Nb3MoCoNiCu2 in Pmm2, orthorhombic; SevenNet-l3i5 (machine-learned potential) (remark: doubtful: it relaxed to a cell whose proportions differ from the given one's by over 8%); volume 14.5 Å³/atom
Ba2YAlS5 in Cmc21, orthorhombic, evaluated at temperature T = 300 K; r2SCAN+rVV10; median speed (heat carriers along the best direction) 1.7 km/s; median lifetime (heat carriers along the best direction) 9.3 ps